Computed values

Crystal, Space group, Functional, Remark, Result
SrPt₃Ge₂, "P6₃/mmc, No. 194", r2SCAN, -, energy above the hull (EAH) 50 meV atom⁻¹; E_coh 5.16 eV atom⁻¹; DOS at EF 0.37 per eV per atom; γ_bare 5.22 mJ/(mol K²); mass density 11.71 g/cm³; ΔEf with SOC -0.701 eV atom⁻¹
CoRh₄, "R-3m, No. 166", r2SCAN, -, energy above the hull (EAH) 42 meV atom⁻¹; E_coh 5.27 eV atom⁻¹; DOS at EF 1.20 per eV per atom; γ_bare 14.15 mJ/(mol K²); mass density 11.76 g/cm³
Ho₂Ni₂Pb, "Cmmm, No. 65", r2SCAN, 4f levels left out, energy above the hull (EAH) 0.0 meV atom⁻¹; DOS at EF 0.58 per eV per atom; γ_bare 6.85 mJ/(mol K²); mass density 10.73 g/cm³; ΔEf with SOC -0.564 eV atom⁻¹
CmZnAl₃, "I4mm, No. 107", r2SCAN, -, energy above the hull (EAH) 10 meV atom⁻¹; E_coh 3.57 eV atom⁻¹; DOS at EF 0.35 per eV per atom; γ_bare 0.99 ×10⁻⁴ k_B/K per atom; mass density 6.84 g/cm³; total magnetic moment 0.00 μB per formula unit
Tl₂Cu₂MnS₄, "C2/m, No. 12", r2SCAN, -, energy above the hull (EAH) 27 meV atom⁻¹; E_coh 3.51 eV atom⁻¹; DOS at EF 0.33 per eV per atom; γ_bare 7.02 mJ/(mol K²); mass density 6.46 g/cm³; ΔEf with SOC -0.480 eV atom⁻¹
ScZr₃Zn₄, "P4/mmm, No. 123", r2SCAN, -, energy above the hull (EAH) 6 meV atom⁻¹; E_coh 3.71 eV atom⁻¹; DOS at EF 0.57 per eV per atom; γ_bare 10.80 mJ/(mol K²); mass density 6.56 g/cm³
Hf₂Al₃C₄, "P6₃/mmc, No. 194", r2SCAN, -, energy above the hull (EAH) 0.0 meV atom⁻¹; E_coh 6.61 eV atom⁻¹; DOS at EF 0.09 per eV per atom; γ_bare 1.98 mJ/(mol K²); mass density 7.65 g/cm³; ΔEf with SOC -0.617 eV atom⁻¹
NbRhPdCu, "I-4m2, No. 119", r2SCAN, -, energy above the hull (EAH) 0.0 meV atom⁻¹; E_coh 5.34 eV atom⁻¹; DOS at EF 0.44 per eV per atom; γ_bare 4.20 mJ/(mol K²); mass density 10.58 g/cm³